According to HSE06 with spin-orbit coupling, dreyerite (bismuth vanadate) has a HSE06 band-gap energy (SOC included) of 3.47 eV, a HSE06 spin-splitting energy ΔE at the VBM of 0.000 meV, a HSE06 valence-band-edge Rashba constant of 0.00 eV Å, a CBM spin splitting (HSE06) of 0.000 meV, an α_R (CBM, HSE06) of 0.00 eV Å and a valley splitting Δ_v of the valence band edge at the HSE06 level of 0.000 meV.

According to r2SCAN, hexagonal SrIn2 intermetallic (space group No. 194) (remark: doubtful) has a resistivity ρ at 300 K of 39.5 μΩ·cm.

According to PBE, monoclinic Cs2LiGaH4F2 (space group No. 12) has a volume per atom of 17.4 Å³ per atom.

In the lab, WSi2 (hexagonal, P6222) shows a band gap of 0.4 eV (film, thermal gap from intrinsic region above 800 K, metastable phase, sheet resistivity vs temperature). At the r2SCAN level, hexagonal WSi2 (space group P6422) (remark: doubtful: the gap is so narrow that the bands may be crossed or inverted) shows a calculated E_gap of 0.13 eV.

At the r2SCAN level, hexagonal cesium niobium molybdenum nitride CsNbMoN4 (space group No. 173) shows a density ρ of 4.21 g/cc, an energy relative to the most stable decomposition products of 35 meV per atom and a cohesive energy of 5.29 eV atom⁻¹.

In the lab, V2O5 (Pmmn) shows a cohesive energy of 5.68 eV per atom (atomization enthalpy at 298 K, from measured heats, thermochemical cycle). In the lab, V2O5 (rhombic, Pmmn) shows a density of 3.357 g/cm³ (291 K). According to r²SCAN+rVV10, monoclinic vanadium pentoxide (space group No. 12) has a density ρ of 3.40 g/cc, an energy relative to the most stable decomposition products of 60 meV per atom and a cohesive energy of 5.89 eV atom⁻¹.

According to PBEsol, TiRu (space group Pm-3m) (on the lattice of ZrRu) has a mean nearest-neighbour distance of 2.799 Å and a mean Ti-site bond distance (CN = 8) of 2.799 Å.

According to r²SCAN+rVV10, orthorhombic PtPoO4 (space group No. 60) has a volume per atom of 12.3 Å³ per atom.